Simulation summary

formula & space group & theory & result \\
\hline
Ca2WO5 & C2, No. 5 & DFT-r2SCAN & C44 14.8 GPa; C55 52.5 GPa; C66 39.4 GPa; C15 -20.6 GPa; C25 9.6 GPa; C35 -14.2 GPa \\
MgZr4Te8 & C2/m & r²SCAN+rVV10 & C46 -5.2 GPa \\
full-Heusler LiIrGa2 & - & DFT-r2SCAN & C11 157 GPa; C12 134 GPa; C44 93.9 GPa \\
In2IrO6 & Pnnm & DFT-r2SCAN & C44 60.8 GPa; C55 43.8 GPa; C66 47.8 GPa \\